Q: What does DFT-r2SCAN give for BiPd2Se3 (space group P-3m1)?
A: The average net Bader charge per Bi atom is 0.81 e, the average net Bader charge per Pd atom is 0.10 e and the average net Bader charge per Se atom is -0.33 e.

Q: What does DFT-r2SCAN give for LaCuSn2 (space group Cmcm)?
A: The average net Bader charge per La atom is 1.47 e, the average net Bader charge per Cu atom is -0.43 e and the average net Bader charge per Sn atom is -0.52 e.

Task: estimate the DFT-r2SCAN result for tetragonal Ti4PdAu (space group P4/mmm).
Answer: average net Bader charge per Pd atom -1.49 e and average net Bader charge per Au atom -1.39 e

Q: What does r2SCAN+rVV10 give for C11H16O8 (space group P21)?
A: The average net Bader charge per C atom is 0.54 e, the average net Bader charge per H atom is 0.21 e and the average net Bader charge per O atom is -1.18 e.

Task: estimate the DFT-r2SCAN result for La2Ni3Si2 (space group P21/c).
Answer: average net Bader charge per La atom 1.44 e, average net Bader charge per Ni atom -0.69 e and average net Bader charge per Si atom -0.41 e

Q: What does DFT-r2SCAN give for orthorhombic HfMoCr (space group Imma)?
A: The average net Bader charge per Hf atom is 1.30 e, the average net Bader charge per Mo atom is -1.04 e and the average net Bader charge per Cr atom is -0.26 e.

Q: What does r2SCAN+rVV10 give for triclinic AuSb2H4F16 (space group P-1)?
A: The average net Bader charge per Au atom is 1.30 e, the average net Bader charge per Sb atom is 3.40 e, the average net Bader charge per H atom is 0.77 e and the average net Bader charge per F atom is -0.70 e.

Task: estimate the r2SCAN+rVV10 result for triclinic C11H16BrClNOPt (space group P-1).
Answer: average net Bader charge per Cl atom -0.58 e

Q: What does DFT-r2SCAN give for monoclinic Ba2Rh2Sn (space group C2/c)?
A: The average net Bader charge per Ba atom is 1.13 e, the average net Bader charge per Rh atom is -1.02 e and the average net Bader charge per Sn atom is -0.21 e.

Q: What does DFT-r2SCAN give for hexagonal YPd3Zn2 (space group P63/mmc)?
A: The average net Bader charge per Y atom is 1.81 e, the average net Bader charge per Pd atom is -0.79 e and the average net Bader charge per Zn atom is 0.28 e.

Q: What does r2SCAN+rVV10 give for triclinic C18H20N8O2Pd (space group P-1)?
A: The average net Bader charge per Pd atom is 0.68 e, the average net Bader charge per C atom is 0.47 e, the average net Bader charge per O atom is -1.17 e, the average net Bader charge per N atom is -1.40 e and the average net Bader charge per H atom is 0.22 e.

Q: What does DFT-r2SCAN give for monoclinic BaY2Si3O10 (space group P21/m)?
A: The average net Bader charge per Ba atom is 1.67 e, the average net Bader charge per Y atom is 2.30 e, the average net Bader charge per Si atom is 3.32 e and the average net Bader charge per O atom is -1.62 e.

Q: What does r2SCAN+rVV10 give for BiPaSe4 (space group P2/m)?
A: The average net Bader charge per Bi atom is 1.17 e, the average net Bader charge per Pa atom is 2.15 e and the average net Bader charge per Se atom is -0.83 e.

Task: estimate the r2SCAN+rVV10 result for orthorhombic RbAgIBr6 (space group Imm2).
Answer: average net Bader charge per Rb atom 0.84 e, average net Bader charge per Ag atom 0.62 e, average net Bader charge per I atom 0.79 e and average net Bader charge per Br atom -0.37 e

Q: What does r2SCAN+rVV10 give for orthorhombic Ba4As (space group Fdd2)?
A: The average net Bader charge per Ba atom is 0.53 e and the average net Bader charge per As atom is -1.99 e.

Task: estimate the DFT-r2SCAN result for orthorhombic CaY2O4 (space group Pnma).
Answer: average net Bader charge per Ca atom 1.58 e, average net Bader charge per Y atom 2.17 e and average net Bader charge per O atom -1.48 e

Task: estimate the DFT-r2SCAN result for monoclinic Sr2AcNbO6 (space group P21/c).
Answer: average net Bader charge per Sr atom 1.61 e, average net Bader charge per Ac atom 2.23 e, average net Bader charge per Nb atom 2.87 e and average net Bader charge per O atom -1.39 e

Q: What does r2SCAN+rVV10 give for Cs3In2I5Br2 (space group I4/mmm)?
A: The average net Bader charge per Cs atom is 0.86 e, the average net Bader charge per In atom is 0.94 e, the average net Bader charge per I atom is -0.59 e and the average net Bader charge per Br atom is -0.75 e.

Q: What does r2SCAN+U give for KCuScF6 (space group C2)?
A: The average net Bader charge per K atom is 0.92 e, the average net Bader charge per Cu atom is 1.44 e, the average net Bader charge per Sc atom is 2.24 e and the average net Bader charge per F atom is -0.77 e.

Q: What does DFT-r2SCAN give for hexagonal Y8NiAl3 (space group P63mc)?
A: The average net Bader charge per Y atom is 1.25 e, the average net Bader charge per Ni atom is -2.88 e and the average net Bader charge per Al atom is -2.38 e.

Task: estimate the DFT-r2SCAN result for cubic YScNiZn (space group F-43m).
Answer: average net Bader charge per Y atom 1.50 e, average net Bader charge per Sc atom 1.45 e, average net Bader charge per Ni atom -1.67 e and average net Bader charge per Zn atom -1.28 e

Task: estimate the DFT-r2SCAN result for tetragonal PdCuZn2 (space group P4/mmm).
Answer: average net Bader charge per Pd atom -0.58 e, average net Bader charge per Cu atom -0.04 e and average net Bader charge per Zn atom 0.31 e

Task: estimate the r2SCAN+rVV10 result for hexagonal W3Te2Se4 (space group P-6m2).
Answer: average net Bader charge per W atom 1.02 e, average net Bader charge per Te atom -0.32 e and average net Bader charge per Se atom -0.60 e

Q: What does r2SCAN+U give for monoclinic Co3(PO4)2·H2O (space group P21/c)?
A: The average net Bader charge per Co atom is 1.46 e, the average net Bader charge per H atom is 0.64 e, the average net Bader charge per P atom is 3.87 e and the average net Bader charge per O atom is -1.49 e.